crystal & symmetry & system & method & remark & result \\
\hline
AgVTeO$_6$ & Pna2$_1$, no. 33 & temperature: 300 & Boltzmann equation in PET-MAD, on a structure that the potential relaxed and DFT didn't & - & mean phonon thermal conductivity κ$_{ph}$ at 300 K from the Peierls-Boltzmann equation with a learned interatomic potential 2.40 W/m·K; lattice contribution to the thermal conductivity at 300 K, maximum over all directions (Boltzmann transport, machine-learnt potential) 3.23 W/m·K; κ$_L$ along the lowest-κ direction at 300 K (MLIP, BTE) 1.92 W/m·K; highest-to-lowest directional ratio of lattice thermal conductivity κ$_l$ at 300 K obtained by solving the BTE with a machine learning potential (MLP) 1.69; Tr(κ$_L$)/3 of the isotope-pure crystal at 300 K from the phonon Boltzmann equation with an ML interatomic potential 2.40 W/m·K; average phonon linewidth-to-frequency ratio at 300 K from the Boltzmann transport equation with a machine-learned interatomic potential 3.69 % \\
SrLa2Pd4Ge4 & Immm & - & r²SCAN & - & shear modulus 31.1 GPa; E-modulus 83.9 GPa; Poisson ratio (ν) 0.35; density ρ 7.57 g cm⁻³; bulk modulus 89.1 GPa; elastic anisotropy index Aᵁ 0.24 \\
LaBi$_2$Sb & P4/mmm, no. 123 & - & r²SCAN+rVV10 & - & worst-axis ρ$_{0λ}$ 11.2 ×10⁻¹⁶ Ω m² \\
amorphous Al42B29Si29 oxide & - & - & r²SCAN & a learned potential made the glass & ε(0) 5.561 \\
Ta$_2$MnB$_2$ & P4/mbm, no. 127 & - & r²SCAN & - & B$_0$ 257 GPa \\
Zr$_2$Cr$_3$Fe & Amm2, no. 38 & - & r²SCAN & - & N(E$_F$) 0.88 per eV per atom \\
corundum-type Ti2O3 & R-3c & +3% uniaxial strain along [1-100] & SOGGA11 & - & near-Fermi-level density of states (DOS, window half-width ≈ 0.2 eV) 0.493 states/eV per atom \\
AgPt$_4$Se$_8$ & F$\bar{4}$3m, no. 216 & - & r²SCAN & - & calculated electronic band gap E$_g$ with SOC included 0.00 eV \\
Ca$_2$Pd$_3$Ga$_4$Sn & P$\bar{4}$m2, no. 115 & - & r²SCAN & - & imaginary part of the dielectric constant due to interband transitions at 0.5 eV 73; imaginary part of the dielectric constant due to interband transitions at 0.75 eV 63; imaginary part of the dielectric constant due to interband transitions at 1 eV 37; imaginary part of the dielectric constant due to interband transitions at 1.25 eV 22; imaginary part of the dielectric constant due to interband transitions at 1.5 eV 18; imaginary part of the dielectric constant due to interband transitions at 2 eV 9.8 \\
Ba4RhSbO8 & Cmmm & interstitial O & DD-RSH-CAM & further charges may be stable & (-2/0) thermodynamic transition level above the valence band edge 2.92 eV; (-2/0) thermodynamic transition level below the conduction band edge 0.46 eV \\
Na$_2$GeS$_3$ & P2$_1$/c, no. 14 & conduction electrons & r²SCAN + SOC & - & peak τ-scaled power factor σS²/τ at 300 K 11 ×10¹⁰ W/(m K² s); peak τ-scaled power factor σS²/τ at 600 K 15 ×10¹⁰ W/(m K² s); peak τ-scaled power factor σS²/τ at 900 K 16 ×10¹⁰ W/(m K² s) \\
Rh5Zn4Ga & P4/mmm & - & r²SCAN & - & EFG tensor eigenvalue V$_{zz}$ for Ga -0.94 ×10²¹ V/m²; asymmetry parameter of the electric field gradient at Ga 0.00; Ga quadrupolar coupling magnitude 3.88 MHz; max. NQR freq. (Ga) 1.94 MHz \\